Th4AsSe2S (P2/m) by r2SCAN+rVV10 → formation energy relative to the convex hull 6 meV per atom, cohesive energy 6.42 eV atom⁻¹, N(E_F) 0.59 per eV per atom, bare Sommerfeld coefficient 11.12 mJ/(mol K²), volumetric mass density 9.69 g/cm³, E_form (SOC) -1.786 eV atom⁻¹